compound, symmetry, system, theory, remark, result
K2SnF6, P-31m, -, SG4, -, average volume per atom 18 A^3/atom
MnVYSi₂, I-4m2, -, r²SCAN, -, theoretical energy band gap 0.0 eV
Ni₂Ca₃Si₇, Cmmm, -, r²SCAN, -, ωp 4.66 eV; root mean square (RMS) electron velocity on the Fermi surface 5.73 ×10⁵ m/s; bulk resistivity × electron mean free path 13.8 ×10⁻¹⁶ Ω m²; minimum plasma frequency 2.75 eV; largest principal plasma frequency 5.46 eV; resistivity × MFP along the best axis 10.0 ×10⁻¹⁶ Ω m²
Zn2MnSe3, Cc, -, r²SCAN, without LO-TO splitting, highest Γ-point phonon frequency 227 1/cm
Al₃Mo(3 1 2), C2/m, terminated by Al3Mo over Al3Mo, r²SCAN, -, isotropic surface stress f (tensile positive) 1.9 N/m
RbNa2In3Br6, C2/m, -, r²SCAN+rVV10, -, formation energy from the elements -1.2 eV atom⁻¹
K3Al2As3, P21/m, "Pr on K's site, site 2e at 0.03 0.25 0.15", r²SCAN+rVV10 with HSE06 band edges, further charges may be stable, number of unpaired spins in the +2 charge state (4f electrons not counted) 0.00; number of unpaired spins in the +1 charge state (4f electrons not counted) 1
"P-3m1 SrMg₂N₂(10-11)/R-3c Al₂O₃(01-12) junction, coincidence cell 2", -, -, r²SCAN+rVV10 with HSE06 band edges, -, valence band offset (film relative to the substrate) 3.36 eV; conduction band offset (film relative to the substrate) -1.89 eV